First-principles data

Compound & Space group & Case & Functional & Remark & Result \\
\hline
tetragonal ZnCa$_2$As$_2$ & I4/mmm, #139 & - & PBEsol & doubtful: the cell is unstable against strain in DFT & elastic stiffness c11 82.71 GPa; elastic stiffness c12 29.02 GPa; elastic stiffness c13 6.99 GPa; elastic stiffness c33 97.78 GPa; elastic stiffness c44 -6.54 GPa \\
tetragonal Ru$_2$Ge$_3$ & I4/mmm, #139 & - & MACE-MPA-0 (machine-learned potential) & - & elastic stiffness c11 132.9 GPa; elastic stiffness c12 138.6 GPa; elastic stiffness c13 89.23 GPa; elastic stiffness c33 279.8 GPa; elastic stiffness c44 13.84 GPa \\
Au & Im-3m & - & PBEsol & - & elastic stiffness c11 166.5 GPa; elastic stiffness c12 176.6 GPa; elastic stiffness c44 71.38 GPa; max. Γ phonon freq. (computed cell) 138.4 1/cm \\
CuScO2 & R-3m & on the lattice of CuGaO2 & PET-OMAD-S (machine-learned potential) & - & elastic stiffness c11 300.4 GPa; elastic stiffness c12 157.4 GPa; elastic stiffness c13 188.8 GPa; elastic stiffness c33 580.6 GPa; elastic stiffness c44 -7.60 GPa \\
face-centered cubic titanium & - & - & PET-OMAD-S (machine-learned potential) & - & elastic stiffness c11 87.37 GPa; elastic stiffness c12 103.5 GPa; elastic stiffness c44 50.33 GPa \\
cubic Ti$_2$WTa & F$\bar{4}$3m, #216 & - & SevenNet-l3i5 (machine-learned potential) & - & elastic stiffness c11 226.6 GPa; elastic stiffness c12 165.8 GPa; elastic stiffness c44 -5.55 GPa \\
NaNCO & R3m & - & PBEsol & - & elastic stiffness c11 35.12 GPa; elastic stiffness c12 13.10 GPa; elastic stiffness c13 20.39 GPa; elastic stiffness c33 90.74 GPa; elastic stiffness c44 0.52 GPa \\
trigonal Al$_3$NiAg & P3m1, #156 & - & EAM (force field) & - & elastic stiffness c11 60.21 GPa; elastic stiffness c12 89.91 GPa; elastic stiffness c13 60.46 GPa; elastic stiffness c33 137.3 GPa; elastic stiffness c44 7.80 GPa \\
delta-titanium(II) hydride & - & - & PBEsol & doubtful: the cell is unstable against strain in DFT & elastic stiffness c11 129.8 GPa; elastic stiffness c12 162.4 GPa; elastic stiffness c44 -14.56 GPa \\
cubic InCd & Fd$\bar{3}$m, #227 & - & PET-OMat-S (machine-learned potential) & - & elastic stiffness c11 30.57 GPa; elastic stiffness c12 37.89 GPa; elastic stiffness c44 9.14 GPa \\
PbHgSSe & P3m1 & - & PET-OMat-S (machine-learned potential) & - & elastic stiffness c11 43.32 GPa; elastic stiffness c12 28.52 GPa; elastic stiffness c13 31.24 GPa; elastic stiffness c33 45.48 GPa; elastic stiffness c44 -4.15 GPa \\
Mo3Al5 & P4/mmm & - & PBEsol & doubtful: the cell is unstable against strain in DFT & elastic stiffness c11 176.2 GPa; elastic stiffness c12 212.8 GPa; elastic stiffness c13 107.5 GPa; elastic stiffness c33 255.6 GPa; elastic stiffness c44 85.11 GPa \\